Computed values

Calculations on TlTmS₂ (space group R3̄m) (T = 300 K) with r2SCAN+rVV10 yield a frequency below which phonons contribute 50% of κL in 100 nm grains of 84 cm^-1 and a frequency below which phonons contribute 90% of κL in 100 nm grains of 198 cm^-1.
Calculations on SrSeO4 (space group Cmcm) (at 300 K) with r²SCAN yield a frequency below which phonons contribute 90% of κL in 100 nm grains of 142 cm^-1.
Calculations on double perovskite La₂CoTiO₆ (T = 300 K) with r2SCAN+U yield a frequency below which phonons contribute 50% of κL in 100 nm grains of 64 cm^-1 and a frequency below which phonons contribute 90% of κL in 100 nm grains of 223 cm^-1.
Calculations on half-Heusler ThNiSn (T = 600 K) with r²SCAN yield a frequency below which phonons contribute 50% of κL in 100 nm grains of 69 cm^-1 and a frequency below which phonons contribute 90% of κL in 100 nm grains of 107 cm^-1.
With r2SCAN+U, we obtain for CaLaFeTaO₆ (space group Pc) (T = 600 K) a frequency below which phonons contribute 50% of κL in 100 nm grains of 53 cm^-1 and a frequency below which phonons contribute 90% of κL in 100 nm grains of 305 cm^-1.
Calculations on Ce₃Pt₃Bi₄ (space group I4̄3d) (T = 300 K) with r2SCAN+rVV10 yield a frequency below which phonons contribute 50% of κL in 100 nm grains of 32 cm^-1 and a frequency below which phonons contribute 90% of κL in 100 nm grains of 83 cm^-1.
Calculations on Y3ONS2 (space group C2/m) (at 300 K) with r²SCAN yield a frequency below which phonons contribute 50% of κL in 100 nm grains of 86 cm^-1 and a frequency below which phonons contribute 90% of κL in 100 nm grains of 186 cm^-1.